Calculated properties

## magnesium indium nitride MgIn₂N₂ (R-3m)
r2SCAN results
C_v(50 K): 20.0 J/(mol K)
C_v(100 K): 50.0 J/(mol K)
C_v(200 K): 87.0 J/(mol K)
C_v(298 K): 103.5 J/(mol K)
C_v(600 K): 118.5 J/(mol K)
C_v(1000 K): 122.5 J/(mol K)

## Ba₂CuZnO₂Se₂ (P3m1)
r2SCAN results
C_v(50 K): 72.8 J/(mol K)
C_v(100 K): 128.8 J/(mol K)
C_v(200 K): 169.6 J/(mol K)
C_v(298 K): 184.0 J/(mol K)
C_v(600 K): 195.2 J/(mol K)
C_v(1000 K): 197.6 J/(mol K)

## Ag₂Zn₂TeO₆ (C2/m)
r2SCAN results
C_v(50 K): 55 J/(mol K)
C_v(100 K): 107 J/(mol K)
C_v(200 K): 179 J/(mol K)
C_v(298 K): 218 J/(mol K)
C_v(600 K): 257 J/(mol K)
C_v(1000 K): 268 J/(mol K)

## GaCrTeO6 (P42nm)
r2SCAN+U results
C_v(50 K): 11.7 J/(mol K)
C_v(100 K): 49.5 J/(mol K)
C_v(200 K): 117.0 J/(mol K)
C_v(298 K): 158.4 J/(mol K)
C_v(600 K): 203.4 J/(mol K)
C_v(1000 K): 216.0 J/(mol K)

## Tl₃Ga₉O₂S₁₃ (P-6)
r2SCAN results
C_v(50 K): 202 J/(mol K)
C_v(100 K): 356 J/(mol K)
C_v(200 K): 526 J/(mol K)
C_v(298 K): 594 J/(mol K)
C_v(600 K): 651 J/(mol K)
C_v(1000 K): 664 J/(mol K)

## calcium silver tantalum oxide Ca₂Ag₃TaO₆ (C2/m)
r2SCAN results
C_v(50 K): 67 J/(mol K)
C_v(100 K): 124 J/(mol K)
C_v(200 K): 204 J/(mol K)
C_v(298 K): 245 J/(mol K)
C_v(600 K): 283 J/(mol K)
C_v(1000 K): 293 J/(mol K)

## ZnMnTe2 (R3m)
r2SCAN+rVV10 results
C_v(50 K): 42.8 J/(mol K)
C_v(100 K): 73.6 J/(mol K)
C_v(200 K): 91.6 J/(mol K)
C_v(298 K): 96.0 J/(mol K)
C_v(600 K): 98.8 J/(mol K)
C_v(1000 K): 99.6 J/(mol K)

## SmTl (Pm-3m)
r2SCAN results
C_v(50 K): 34.4 J/(mol K)
C_v(100 K): 44.8 J/(mol K)
C_v(200 K): 48.6 J/(mol K)
C_v(298 K): 49.2 J/(mol K)
C_v(600 K): 49.8 J/(mol K)
C_v(1000 K): 49.8 J/(mol K)